formula & theory & remark & hole barrier from the lower sheet into the upper [eV] \\
\hline
MoSTe/WTeSe bilayer & r2SCAN+rVV10 with HSE06 band edges & this method failed a lab check: barrier for holes & -0.591 \\